First-principles data

With PBEsol, we obtain for TlBiMoO5 (space group #2) a cell volume (16 atoms) of 292.6 Å³ and a volume per atom of 18.29 Å³.

Calculations on W2Fe6C (space group #47) with r2SCAN yield a volume of the unit cell of 108.4 Å³ and a number of atoms in the cell of 9.

With SevenNet-0 (machine-learned potential), we obtain for InPb2NbO6 (space group #123) a unit cell volume (10 atoms) of 144.2 Å³ and a volume per atom of 14.42 Å³.

With EAM (force field), we obtain for Co6AgCu (space group #12) a unit cell volume (Z = 2) of 193.7 Å³.